Simulation summary

Formula  Symmetry  Functional  Result
silver tantalate  R-3c  GGA-PBEsol  cell volume V (hexagonal axes) 359.2 Å³; number of atoms in the cell 30
SnGe2S3  Cm  PET-OMAD-S (machine-learned potential)  unit cell volume 253.7 Å³; number of formula units Z 2
Fe2PtAl3  P4/mmm  MACE-MPA-0 (machine-learned potential)  cell volume 75.28 Å³; number of formula units Z 1; volume per atom 12.55 Å³
pyrite-type PtSb2  Pa-3  r²SCAN  volume of the conventional unit cell 275.2 Å³; number of formula units Z 4
In4Ga2N3As3  P-4m2  r²SCAN  cell volume V 236.0 Å³; number of formula units Z 1
monoclinic V6C5  C2/m  r²SCAN  unit-cell volume 213.2 Å³; number of atoms in the cell 22; volume per atom 9.690 Å³
CuPt-ordered InAlP2  R3m  GFN1-xTB (tight binding)  cell volume V (hexagonal axes, 12 atoms) 285.5 Å³
ZnO  P42/mnm  GGA-PBEsol  unit-cell volume (Z = 4) 98.66 Å³
CuBiNF  P3m1  WC  volume of the conventional unit cell (Z = 1) 67.95 Å³; volume per atom 16.99 Å³
KBaIn2Nb4O12  R-3m  r²SCAN  volume of the conventional unit cell (hexagonal axes, Z = 3) 795.0 Å³
CsLaTa2O7  P4/mmm  r²SCAN  cell volume V 173.2 Å³; number of formula units Z 1; volume per atom 15.75 Å³
Be2TeS  I-42d  r²SCAN+rVV10  volume of the conventional unit cell (16 atoms) 289.8 Å³; volume per atom 18.11 Å³